Computed values

compound  space group  system  theory  remark  result
SrMg2N2  P-3m1  iron atom occupying a magnesium lattice site  r²SCAN with HSE06 band edges  -  (4+/3+) defect level below the bottom of the conduction band 2.80 eV; (3+/2+) defect level below the bottom of the conduction band 2.73 eV; (2+/+) defect level above the top of the valence band 0.39 eV; (2+/+) defect level below the bottom of the conduction band 2.52 eV
Bi2O2(SeO4)  Ccce  Bi vacancy  r²SCAN with HSE06 band edges  further charges may be stable  (2+/+) defect level below the bottom of the conduction band 2.78 eV; (+/3−) defect level above the top of the valence band 1.14 eV; (+/3−) defect level below the bottom of the conduction band 2.39 eV
Sr3TeS2  Immm  fluorine atom occupying a sulfur lattice site  r²SCAN+rVV10 with HSE06 band edges  -  (+/0) defect level below the bottom of the conduction band 0.04 eV
SrSc2O4 (strontium scandate)  Pnma  nitrogen atom occupying an oxygen lattice site, Wyckoff site 4c, atomic coordinates 0.29, 0.25, 0.84  r²SCAN with HSE06 band edges  -  (3+/2+) defect level below the bottom of the conduction band 4.73 eV; (2+/+) defect level below the bottom of the conduction band 4.67 eV; (+/0) defect level above the top of the valence band 0.96 eV; (+/0) defect level below the bottom of the conduction band 4.20 eV
SrZn2O3  Immm  cobalt atom occupying a zinc lattice site  r²SCAN with HSE06 band edges  further charges may be stable  (2+/+) defect level below the bottom of the conduction band 2.41 eV; (+/0) defect level above the top of the valence band 1.57 eV; (+/0) defect level below the bottom of the conduction band 1.41 eV
Mg2V2O7  P-1  Li on Mg's site, site 2i at 0.01 0.29 0.08  r²SCAN with HSE06 band edges  further charges may be stable  (3+/2+) defect level below the bottom of the conduction band 4.19 eV
BaSiO3 (barium metasilicate)  P212121  nitrogen atom occupying an oxygen lattice site, site at 0.18 0.28 0.54, multiplicity 4, Wyckoff letter a  r²SCAN with HSE06 band edges  -  (+/0) defect level below the bottom of the conduction band 5.60 eV; (0/−) defect level above the top of the valence band 2.35 eV; (0/−) defect level below the bottom of the conduction band 4.02 eV
LiZn(CO3)(OH)  Pmn21  vacant hydrogen site  r²SCAN with HSE06 band edges  -  (+/0) defect level below the bottom of the conduction band 5.74 eV; (0/−) defect level below the bottom of the conduction band 3.62 eV